First-principles data

[r2SCAN] TaNb29O31 (space group P4): volume of the unit cell (61 atoms) = 754.6 Å³